Computed values

When CoTe2O5 (Pbcn) is calculated with r2SCAN+U, the electron effective mass is 1.10 m_e.
We ran HSE06 on Sc2InIO8 (Cmmm) and found that its calculated band gap is 3.44 eV.
We ran PET-OMat-S+D3(BJ) (machine-learned potential) on Mg3Hg3Se5Te (P3m1) and found that its elastic constant C44 is 11.48 GPa, its Poisson's ratio (Hill average) is 0.371, its longitudinal speed of sound in a polycrystal is 3.289 km/s, its transverse speed of sound in a polycrystal is 1.488 km/s and its elastic Debye temperature is 163.4 K.
When ZrBi2 (I4/mcm) is calculated with r2SCAN+rVV10, the states at the Fermi level is 0.21 per eV per atom.
We ran r2SCAN on C12A7 (Ca12Al14O33) (I-4) and found that its mean Bader basin volume (Ca) is 12.9 Å³, its mean Bader basin volume (Al) is 3.5 Å³ and its mean Bader basin volume (O) is 18.6 Å³.
When Lu2Co(SO4)2(TeO3)2 (P-1) is calculated with r2SCAN+U, the energy to give off O2 is 4.09 eV per molecule and the mass that the first step gives off as O2 is 6.7 %.
When Tb2OSeF2 (P6_3/m) is calculated with r2SCAN, the strongest Raman line is 161 cm-1 and the mean electronic permittivity is 4.43.
We ran HSE06 on C10H20O7 (P-1) and found that its calculated least direct gap is 6.87 eV and its calculated band gap with spin-orbit coupling is 6.83 eV.
We ran r2SCAN+rVV10 on Ga3AsSe3 (Cm) and found that its elastic constant (C46) is 5.5 GPa.
We ran r2SCAN+rVV10 on tetragonal PbTiO3(100) on InSe(0001) [P-6m2] and found that its work of separation is 0.35 J/m², its shortest distance across is 2.96 Å and its interface dipole is 0.15 eV.
When Cd2Mg2Se3Te (P3m1) is calculated with PET-MAD-S 1.6 (machine-learned potential), the shear modulus (Hill average) is 15.79 GPa, the Young's modulus (Hill average) is 42.38 GPa, the elastic constant C11 is 67.19 GPa, the elastic constant C12 is 35.48 GPa, the elastic constant C13 is 31.58 GPa and the elastic constant C33 is 70.96 GPa.
We ran PBEsol on Nd2FeIrO6 (P4/mmm) and found that its magnetic moment is 1.01 μB/atom.
When FeCo(110) deposited on MgO(100) is calculated with r2SCAN+rVV10 with HSE06 band edges (remark: this method failed a lab check: a barrier's change between two metals on one substrate), the electron barrier is 3.20 eV and the hole barrier is 3.50 eV.
We ran r2SCAN+U shifted to the HSE06 gap on Ti2V(PO4)3 (R-3c) and found that its refractive index at 589 nm (across c) is 1.90 and its refractive index at 589 nm (along c) is 1.68.
When Rb3SmTb2S6 (C2/m) is calculated with r2SCAN+rVV10, the electron effective mass is 0.54 m_e.
We ran r2SCAN on CuZnAl4 (I41/amd) and found that its electrons per atom (filled shells, Cu 3d) is 9.7, its band centre from the Fermi level (filled shells, Cu 3d) is -4.54 eV, its electrons per atom (filled shells, Zn 3d) is 9.9, its band centre from the Fermi level (filled shells, Zn 3d) is -8.32 eV, its electrons per atom (filled shells, Al 3p) is 2.4 and its band centre from the Fermi level (filled shells, Al 3p) is -3.78 eV.
We ran r2SCAN on Co4AgGa5 (P4/mmm) and found that its electrons per atom (filled shells, Co 3d) is 8.0, its band centre from the Fermi level (filled shells, Co 3d) is -1.85 eV, its electrons per atom (filled shells, Ag 4d) is 9.8, its band centre from the Fermi level (filled shells, Ag 4d) is -5.66 eV, its electrons per atom (filled shells, Ga 4s) is 1.1 and its band centre from the Fermi level (filled shells, Ga 4s) is -7.72 eV.
When ordered Cs0.25K0.75Br (Cmmm) is calculated with r2SCAN+rVV10, the electron density of states mass is 0.39 m_e, the effective density of conduction states at 300 K is 6e+18 per cm³, the distance to the next conduction band is 0.86 eV, the hole mass is 3.2 m_e, the hole density of states mass is 4.4 m_e and the effective density of valence states at 300 K is 2.3e+20 per cm³.
When VZnGa (P63/mmc) (at 3 GPa) is calculated with PBEsol, the volume is 13.5 Å³/atom.
We ran r2SCAN on Ca3RuO6 (P2_1/c) (T/K = 300) and found that its frequency below which heat is carried in 100 nm grains (50%) is 77 cm-1 and its frequency below which heat is carried in 100 nm grains (90%) is 250 cm-1.
We ran PBEsol on Ge2BiGaSe5 (Cm) (lattice fixed to that of Ge2BiSbSe5) and found that its mean distance to the nearest neighbour is 2.550 Å and its mean distance from the Ga site to its 6 nearest neighbours is 2.750 Å.
When the interface of In0.3125Ga0.6875P with Ge, pseudomorphic on GaAs(110) is calculated with HSE06 with spin–orbit coupling (remark: this method failed a lab check: barrier for electrons), the electron barrier from the first layer into the second is -0.248 eV.
Experimentally, Bi2O2(SeO3) (Aem2) has a formation enthalpy of -884.5 kJ/mol (298.15 K, determinations scatter widely, none recommended, decomposition vapour pressure). When alpha-Bi2O2(SeO3) (Aem2) is calculated with r2SCAN, the formation energy is -1.20 eV/atom.
When La2ScIr4Si3 (P-4m2) is calculated with r2SCAN, the states at Fermi level with spin-orbit coupling is 0.50 per eV per atom and the cohesive energy with spin-orbit coupling is 6.20 eV/atom.